crystal, symmetry, system, experimental value, method, remark, result
Cs2PdS2, Immm, -, -, LAK, doubtful, m_e* 1.54 mₑ
Fe13Zn3, Amm2, -, -, r2SCAN meta-GGA, -, bare plasma frequency ω_pl 5.24 eV; RMS Fermi velocity 4.44 ×10⁵ m/s; ρ_0 × λ 11.9 ×10⁻¹⁶ Ω m²; plasma frequency along the direction where it is lowest 5.05 eV; maximum Drude plasma frequency 5.44 eV; product of bulk resistivity and mean free path (ρ_0λ) along the optimal axis 10.2 ×10⁻¹⁶ Ω m²
Sc3NiRu2, Cmmm, -, -, r2SCAN meta-GGA, -, absorptive part of the interband relative permittivity at 0.5 eV 57; absorptive part of the interband relative permittivity at 0.75 eV 40; absorptive part of the interband relative permittivity at 1 eV 35; absorptive part of the interband relative permittivity at 1.25 eV 17; absorptive part of the interband relative permittivity at 1.5 eV 13; absorptive part of the interband relative permittivity at 2 eV 12
Hf2GeSb3, P-4m2, -, -, r2SCAN meta-GGA, -, orbital-resolved DOS at E_F for Hf 5d (eV⁻¹ per Hf atom) 0.42; orbital-resolved DOS at E_F for Ge 4s (eV⁻¹ per Ge atom) 0.046; orbital-resolved DOS at E_F for Ge 4p (eV⁻¹ per Ge atom) 0.17; orbital-resolved DOS at E_F for Sb 5s (eV⁻¹ per Sb atom) 0.025; orbital-resolved DOS at E_F for Sb 5p (eV⁻¹ per Sb atom) 0.23
Ba5(BO3)3Br, C2221, -, -, r2SCAN meta-GGA, -, highest polar LO phonon frequency 1315 1/cm
TlCeF6, Fm-3m, -, -, HSE06 hybrid DFT, -, computed smallest direct gap 1.35 eV; computed band gap with SOC 1.08 eV
layered LiCrO2, R-3m, "+1.6% uniaxial strain along [0001], other dimensions held", -, DFT (PBEsol), not the ground state; doubtful, hole eff. mass (directional harmonic avg.) 3.700 mₑ
CaCu2SiS4, I-42m, -, -, r2SCAN meta-GGA, -, m_e* 0.96 mₑ
BiGaAl2S6, C2/c, -, -, r²SCAN+rVV10, -, energy per unit area required to peel a layer from the bulk 15.1 meV/Å^2; E_exfol/atom 63 meV/atom; monolayer E_vac − E_VBM 6.43 eV
RbVO(PO4), P212121, -, -, r²SCAN+U and HSE06, signs depend on the cell's orientation, piezoelectric strain tensor component d14 2.9 pC/N; piezoelectric strain tensor component d25 2.0 pC/N; piezoelectric strain tensor component d36 3.2 pC/N
Rb2PdI2Br4, I4/mmm, conduction-band electrons, -, r²SCAN+SOC, "The undoped crystal's own electrons and holes change the coefficient by 10 μV/K or more up to 10¹⁹ per cm³ at 600 K and up to 10¹⁹ at 900 K, and the second set's often at heavier doping and lower temperature too. Those values hang on the gap, and on giving electrons and holes the same relaxation time. r2SCAN usually makes a gap too narrow. HSE06 gives these bands a gap of 0.85 eV", Seebeck coefficient at 900 K and a carrier concentration of 1e+18 cm⁻³ -249 uV/K; Seebeck coefficient at 900 K and a carrier concentration of 1e+19 cm⁻³ -261 uV/K; Seebeck coefficient at 900 K and a carrier concentration of 1e+20 cm⁻³ -202 uV/K; Seebeck coefficient at 900 K and a carrier concentration of 1e+21 cm⁻³ -53 uV/K
C6H8I4N4Pb, C2/c, -, -, r²SCAN+rVV10, -, zz component of the Pb electric-field-gradient tensor in its principal axis system 3.56 ×10²¹ V/m²; asymmetry parameter of the electric field gradient at Pb 0.38
BaThBr6, Pmma, Tb replacing Th (Tb_Th), -, r²SCAN+rVV10 with HSE06 band edges, further charges may be stable, number of unpaired electrons outside 4f shells in charge state 0 1; number of unpaired electrons outside 4f shells in charge state -1 0.00
Al2C3N6, R-3c, -, -, HSE06 hybrid DFT, -, computed VBM–CBM gap 4.21 eV
Hf3Zr3Sn2, Pmmm, -, -, r2SCAN meta-GGA, -, Hf 5d electron count per atom (filled states) 3.0; E_F-referenced center of mass of the occupied Hf 5d partial DOS -1.75 eV; Zr 4d electron count per atom (filled states) 3.2; E_F-referenced center of mass of the occupied Zr 4d partial DOS -1.66 eV; Sn 5s electron count per atom (filled states) 1.2; E_F-referenced center of mass of the occupied Sn 5s partial DOS -8.39 eV
(11-20)-oriented Ta2V3Os surface, P63/mmc, -, -, r2SCAN meta-GGA, -, surface energy 3.22 J m⁻²
CsKIrF6, P312, -, -, HSE06 hybrid DFT, -, computed smallest direct gap 2.20 eV
Ni2IrZn8, Cmmm, -, -, r2SCAN meta-GGA, -, density of states at the Fermi energy 0.39 per eV per atom
C12H10Cl2HgN4O2, P2/c, -, -, HSE06 hybrid DFT, -, computed VBM–CBM gap 3.88 eV
Sc4Mg3Sn, R-3m, Sn-119 Moessbauer spectrometry, -, r2SCAN meta-GGA, -, isomer shift (IS) at the Sn site relative to CaSnO3 or SnO2 1.73 mm/s; electric quadrupole splitting at the tin nucleus 0.17 mm/s; zz component of the Sn electric-field-gradient tensor in its principal axis system -2.04 ×10²¹ V/m²; asymmetry parameter of the electric field gradient at Sn 0.28
Na2Si2S5, Cmcm, at 300 K, -, r2SCAN meta-GGA, -, lattice thermal conductivity κ_L in the a direction 0.44 W m-1 K-1; b-axis lattice thermal conductivity 0.53 W m-1 K-1; c-axis lattice thermal conductivity 0.79 W m-1 K-1
orthorhombic Co2Si(101)/cubic Dy2O3(110) interface, -, -, -, r²SCAN+rVV10, -, shortest film–substrate distance 1.68 Å; interfacial dipole 2.62 eV
Y3Ru2Au, P4/mmm, -, -, r2SCAN meta-GGA, -, worst-axis ρ_0λ 20.8 ×10⁻¹⁶ Ω m²
BaRhGa, P4/nmm, -, -, r2SCAN meta-GGA, -, enthalpy of formation -0.65 eV atom⁻¹
perovskite CrPuO3, -, -, "density = 9.727 g/cm³ (perovskite, from unit-cell volume)", r²SCAN+U, -, hull distance 0.0 meV/atom; calculated density 9.94 g/cm^3
TaNbS4, P-3m1, 2/2 SL, -, r²SCAN+D3(BJ), -, calculated density 5.798 g/cm^3; average nearest-neighbor distance ⟨d_NN⟩ 2.468 Å; a-axis length 3.325 Å; c-axis length 24.05 Å; mean nearest-neighbour (NN) distance of tantalum for a coordination number of 6 2.468 Å; mean nearest-neighbour (NN) distance of niobium for a coordination number of 6 2.470 Å
(20-21)-oriented alpha-Zr surface, P63/mmc, -, Zr (P63/mmc): work function = 4.1 eV (thermionic emission), r²SCAN+rVV10, -, work function φ 3.80 eV
CsYS2O8, P-3m1, at the lattice parameters of CsScS2O8, -, r2SCAN meta-GGA, -, low-frequency dielectric constant 5.6
TlAgHgSe3, Cm, -, -, HSE06 hybrid DFT, -, mean atomic volume 29.4 Å3/atom
Li4WO5, P-1, Nb on W's site, -, DD-RSH-CAM, -, ε(0/-1) − E_v 2.36 eV; E_c − ε(0/-1) 4.28 eV
(010)-oriented GeV2O6 surface, P-1, "top layer O, then Ge", -, r2SCAN meta-GGA, -, work function φ 5.76 eV
Ba5Ti2N6, P-1, -, -, r2SCAN meta-GGA, -, enthalpy of formation -1.23 eV atom⁻¹